Crystal, Space group, Method, Result
Hf4TiPd, P4/mmm, r2SCAN meta-GGA, NN Hf–Pd separation 2.87 Å; NN Hf–Ti separation 3.03 Å
K2Y2NpSe6, C2/m, r2SCAN+rVV10, NN Np–Se separation 2.83 Å; NN Y–Se separation 2.87 Å; NN K–Se separation 3.29 Å